First-principles data

1. Pd/CdS (000-1) Schottky junction: r²SCAN interface energy 0.550 J/m²
2. SiS2 in C2: r²SCAN calculated energy band gap 3.4 eV